Simulation summary

Task: estimate the r2SCAN, for the best-conducting or the mean polarisation result for Bi2Ca11O11 [No. 53].
Answer: photon energy at which transitions between bands give an ε2 of 1 for the best-conducting or the mean polarisation 0.37 eV

Task: estimate the r2SCAN+rVV10, for the best-conducting or the mean polarisation result for BaSb2Sn [No. 140].
Answer: photon energy at which transitions between bands give an ε2 of 1 for the best-conducting or the mean polarisation 0.79 eV

Q: What does r2SCAN, for the best-conducting or the mean polarisation give for KS6Ta3 [No. 189]?
A: The photon energy at which transitions between bands give an ε2 of 1 for the best-conducting or the mean polarisation is 2.45 eV and the energy of the lowest plasmon for the best-conducting or the mean polarisation is 1.10 eV.